{"compound": "Rh4Sc3Sb", "space_group": "No. 166", "method": "r²SCAN", "ħω_p (intraband, unscreened) [eV]": 3.11, "first (lowest) plasmon energy [eV]": 13.19, "solar absorptance of an opaque sample [%]": 50, "fraction of daylight transmitted by a 10-nm-thick film [%]": 30, "width of the hyperbolic frequency range [eV]": 0.00, "average imaginary part of the interband relative permittivity (800–2500 nm)": 30}
{"compound": "BaSrPtZn", "space_group": "R3m", "method": "r²SCAN+rVV10", "ħω_p (intraband, unscreened) [eV]": 2.69, "−ε1/ε2 at 633 nm": 0.75, "solar absorptance of an opaque sample [%]": 42, "fraction of daylight transmitted by a 10-nm-thick film [%]": 49, "width of the hyperbolic frequency range [eV]": 0.00}